v2-sregTM gives Au$_2$Cs$_3$NaSb$_2$ (No. 6) an electron effective mass of 0.52 electron masses. MACE-MPA-0 (machine-learned potential) predicts that Nb$_2$Ni$_3$ (No. 71) has a lowest optical phonon at the zone centre (negative if imaginary) of 66.43 cm⁻¹. r2SCAN meta-GGA predicts that stannite-type Cu$_2$S$_4$SnZn has a distance to the next valence band of 0.00 eV. r2SCAN meta-GGA predicts that NdSnZn (No. 194) has a volume of 24.8 Å³ per atom. r2SCAN meta-GGA predicts that Ba$_2$Cu$_2$La$_2$O$_{11}$Ti$_2$ (No. 123) has a shear modulus of 82 GPa and a Young's modulus of 208 GPa. r2SCAN meta-GGA predicts that Ag$_2$F$_9$Rb$_3$Zn (No. 164) has a field gradient Vzz (Ag) of 3.65 ×10²¹ V/m², a field gradient's asymmetry (Ag) of 0.02, a field gradient Vzz (Zn) of 1.30 ×10²¹ V/m², a field gradient's asymmetry (Zn) of 0.13, a quadrupole coupling size (Zn) of 3.84 MHz and a highest NQR line (Zn) of 1.15 MHz. r2SCAN meta-GGA predicts that Ca$_4$In$_5$Sc (No. 123) has an interband ε2 (3 eV) of 9.7 and an interband ε2 (5 eV) of 5.4. r2SCAN meta-GGA gives La6RhAg5 (Cmmm) a mean interband ε2 from 800 to 2500 nm of 26.